[r2SCAN] YMg2 intermetallic (space group P4/nmm): unit cell volume (Z = 2) = 157.2 Å³, volume per atom = 26.20 Å³
[r2SCAN] CsRb2BiF6 (cesium rubidium bismuth fluoride) (space group R3): unit cell volume (hexagonal axes) = 686.1 Å³, number of formula units Z = 3
[HSE06] fluorite-type radium fluoride: unit cell volume (12 atoms) = 262.2 Å³
[SOGGA] Ti3Zn2In intermetallic (space group Cmmm): unit cell volume (12 atoms) = 191.0 Å³
[r²SCAN+rVV10] hafnium disulfide (space group Pa-3): unit cell volume (Z = 4) = 244.0 Å³
[r²SCAN+D3(BJ)-ATM] Ba4Pd4LiAg3Zn4 (space group R3m): unit cell volume (hexagonal axes, 48 atoms) = 1168 Å³, volume per atom = 24.34 Å³
[PET-OMat-S (machine-learned potential)] In2Ga2NAs3 (space group R3m): unit cell volume (hexagonal axes, 24 atoms) = 553.9 Å³, volume per atom = 23.08 Å³
[r²SCAN-L] TiNb2TaC4 (titanium niobium tantalum carbide) (space group Pmmm): unit cell volume = 88.06 Å³, number of atoms in the cell = 8, volume per atom = 11.01 Å³